Q: What does r2SCAN give for lithium trititanate (Li2Ti3O7) (No. 11) (evaluated at temperature T = 300 K)?
A: The lattice thermal conductivity κ_L is 4.7 W m⁻¹ K⁻¹, the phonon thermal conductivity of the isotopically pure crystal is 4.7 W m⁻¹ K⁻¹, the phonon thermal conductivity κ_ph in grains of size 100 nm is 3.5 W m⁻¹ K⁻¹, the phonon thermal diffusivity D_ph is 1.7 mm²/s, the isochoric heat capacity per unit volume is 2.80 MJ/(m³ K) and the heat-capacity-weighted anharmonic linewidth (% of frequency) is 3.3.

Q: What does r2SCAN give for GeSi7 (No. 215) (evaluated at temperature T = 600 K)?
A: The median free path of the heat carriers is 140 nm, the median velocity of the phonons responsible for heat conduction is 4.0 km s⁻¹ and the median τ_ph (heat carriers) is 30 ps.

Task: estimate the SOGGA result for an YPtSn(10-10) slab (No. 189) (19.3 Å thin film).
Answer: work function 3.34 eV

Task: estimate the r2SCAN result for the (210) surface of DyMg (Pm-3m).
Answer: work function 3.27 eV

Q: What does r2SCAN+U give for Na2Li3FeO4 (No. 58) (evaluated at temperature T = 300 K)?
A: The lattice thermal conductivity κ_L is 2.6 W m⁻¹ K⁻¹, the phonon thermal conductivity of the isotopically pure crystal is 2.7 W m⁻¹ K⁻¹, the phonon thermal conductivity κ_ph in grains of size 100 nm is 2.1 W m⁻¹ K⁻¹, the phonon thermal diffusivity D_ph is 0.88 mm²/s, the isochoric heat capacity per unit volume is 3.00 MJ/(m³ K) and the heat-capacity-weighted anharmonic linewidth (% of frequency) is 5.1.

Task: estimate the r2SCAN result for KMoO2F3 (Imma).
Answer: electron effective mass along [100] 3.2 m0, electron effective mass along the b axis 3.8 m0 and electron effective mass along c 9.9 m0

Q: What does rMS-RPBEl give for Ti4ZnInN2 (No. 187) (-3% strain along the [1-100] axis, no transverse cell relaxation)?
A: The DOS near E_F (about ±0.2 eV) is 0.445 states/eV per atom.

Q: What does HSE06 + SOC give for electrons in Sr3Al2O6 (I4/mmm)?
A: The maximum PF/τ at room temperature with a Seebeck coefficient of at least 100 μV/K in magnitude is 3.5 ×10¹⁰ W/(m K² s).

Q: What does r2SCAN give for Na3MoO4Cl (No. 129) (evaluated at temperature T = 300 K)?
A: The third-order anharmonic force in classically sampled thermal configurations as a percent of the harmonic force is 17 and the percent of heat-carrying phonon scattering due to four-phonon processes is 25.

Task: estimate the r2SCAN+U shifted to the HSE06 gap result for RaCr(AsO4)2 (No. 12).
Answer: calculated absorption onset relative to the band gap 0.05 eV, direct absorption onset at α = 10 μm⁻¹ 2.99 eV, coefficient of direct absorption for 589 nm light 0.00 per μm and ideal solar conversion efficiency of a 0.5 micron thick PV cell without phonon-assisted absorption 11.7 %

Q: What does r2SCAN give for lead fluoride (PbF2) (No. 225)?
A: The average atomic basin volume of lead from Bader analysis is 21.0 Å^3 and the average atomic basin volume of fluorine from Bader analysis is 15.1 Å^3.

Task: estimate the r2SCAN result for Bi2WO6 (Cmc21).
Answer: m*_h,b 1.8 m0, m_h* (∥ c) 2.3 m0 and hole mass along the a-axis 20 m0

Q: What does r2SCAN give for Fe3RuRh12 (No. 123)?
A: The average volume per atom is 13.5 Å3/atom.

Task: estimate the r2SCAN result for La4GeN2 (No. 63).
Answer: magnitude of e²qQ/h at the N site 0.671 MHz and highest ν_NQR(N) 0.506 MHz

Q: What does HSE12s give for SrMn2Sb2 (P-3m1) (remark: not the ground state; doubtful: it relaxed to a cell whose proportions differ from the given one's by over 8%)?
A: The net spin moment is 2.00 μB/atom.

Q: What does HSE06 give for Cs3MnCl7 (P4/mbm)?
A: The calculated bandgap energy is 1.85 eV.